Calculated properties

| compound | space group | theory | result |
|---|---|---|---|
| tetragonal GeP | #107 | PBEsol | unit cell volume (4 atoms) 69.92 Å³; volume per atom 17.48 Å³ |
| NbWSi4 | P21/m | MACE-MPA-0 (machine-learned potential) | volume of the conventional unit cell (Z = 2) 167.7 Å³ |
| B2PSb | #26 | PBEsol | volume of the unit cell 115.0 Å³; number of formula units Z 2 |
| ordered Zr0.5Ti0.5Si | #31 | r2SCAN+D3(BJ) | cell volume 127.6 Å³; number of atoms in the cell 8 |
| bismuth hafnium telluride (BiHf4Te3) | #187 | r2SCAN | unit cell volume (Z = 1) 190.4 Å³ |
| calcium yttrium selenide (CaY6Se8) | #225 | r2SCAN+rVV10 | cell volume (60 atoms) 1505 Å³ |
| LiLa2SbO6 | P21/c | PBEsol | cell volume V 254.4 Å³; number of atoms in the cell 20 |
| palladium tin arsenide (Pd2SnAs) | #14 | r2SCAN | cell volume (Z = 4) 294.4 Å³ |
| barium gold hafnium selenide (BaAu2HfSe4) | #23 | PBEsol | cell volume V 441.0 Å³; number of formula units Z 2; volume per atom 27.56 Å³ |
| strontium niobium oxide (Sr2NbO4) | #139 | r2SCAN | volume of the conventional unit cell 204.4 Å³; number of atoms in the cell 14 |
| cobalt nickel arsenide (CoNiAs2) | #164 | PBE | unit cell volume 56.85 Å³; number of formula units Z 1 |
| Ta2Si3C2Ge3 | Imm2 | PBE | unit cell volume (20 atoms) 325.2 Å³; volume per atom 16.26 Å³ |
| zirconium nickel oxide (Zr3NiO) | #63 | r2SCAN | volume of the conventional unit cell 320.9 Å³; number of atoms in the cell 20 |
| L12 CrPt3 | Pm-3m | r2SCAN | unit cell volume (Z = 1) 59.28 Å³ |
| zinc oxide (ZnO) | #129 | r2SCAN+rVV10 | unit-cell volume (4 atoms) 44.16 Å³ |
| hexagonal Na3Sb | - | PBE+D3(BJ) | volume of the conventional unit cell (8 atoms) 222.6 Å³ |
| ZrTiN | Pmmn | r2SCAN | unit cell volume 86.70 Å³; number of atoms in the cell 6 |
| LiCuAl2Se4 | I-42m | sX-LDA | volume of the unit cell 340.4 Å³; number of formula units Z 2 |
| Cd3Mg4S4Se3 | R3m | PET-OMat-S (machine-learned potential) | unit-cell volume (hexagonal axes, 42 atoms) 1091 Å³ |
| silver mercury indium sulfide (AgHg2InS4) | #8 | AM05 | unit cell volume 403.5 Å³; number of formula units Z 2 |
| layered LiNiO2 | R-3m | MACE-MPA-0 (machine-learned potential) | unit cell volume (hexagonal axes) 104.5 Å³; number of formula units Z 3 |
| Sr-Co-Rh compound Sr2CoRh3 | #166 | r2SCAN | unit cell volume (hexagonal axes) 337.5 Å³; number of atoms in the cell 18 |
| hafnium tin selenide (HfSnSe4) | #65 | MACE-MPA-0 (machine-learned potential) | unit cell volume 324.9 Å³; number of formula units Z 2 |
| chromium iridium boride (CrIr3B4) | #176 | PBE | unit cell volume (16 atoms) 167.7 Å³ |
| cadmium manganese sulfide (Cd2MnS3) | #8 | r2SCAN | unit cell volume (Z = 4) 578.2 Å³ |
| Fe | I4/mmm | PET-OMat-S (machine-learned potential) | unit-cell volume (2 atoms) 22.62 Å³ |
| sodium gallium tin nitride (NaGaSn2N4) | #121 | r2SCAN | unit cell volume (16 atoms) 225.3 Å³ |
| lanthanum magnesium molybdenum oxide (La4MgMo2O12) | #2 | r2SCAN+U | unit cell volume 259.2 Å³; number of formula units Z 1 |
| Al2MgS2SeTe | #160 | r2SCAN+rVV10 | unit cell volume (hexagonal axes) 508.2 Å³; number of atoms in the cell 21 |
| GeBi3SbS7 | P3m1 | rev-vdW-DF2 | unit cell volume 296.6 Å³; number of atoms in the cell 12 |
| K-Sr-Cd-Bi compound K2SrCdBi2 | #115 | PET-OMAD-S (machine-learned potential) | volume of the conventional unit cell (Z = 1) 223.6 Å³; volume per atom 37.26 Å³ |
| fcc Ag | - | GFN1-xTB (tight binding) | unit-cell volume (4 atoms) 75.64 Å³ |